{"formula": "Co4Ga3V", "sg": "I4/mmm", "xc": "DFT (r2SCAN)", "cell volume (16 atoms) [Å³]": 187.8, "volume per atom [Å³]": 11.74}